Calculated properties

PBEsol predicts that SbF3 [P63/mmc] (remark: doubtful) has a harmonic average of the effective mass of holes over crystal directions of 1.874 m0.